Simulation summary

Q: What does PET-MAD-S 1.6 (machine-learned potential) give for MoSi3C4 in P3m1, No. 156?
A: The unit-cell volume is 87.55 Å³ and the number of formula units Z is 1.

Task: estimate the DFT-PBE result for Ga2Al3Sb5 in Cm, No. 8.
Answer: unit-cell volume 603.2 Å³ and number of formula units Z 2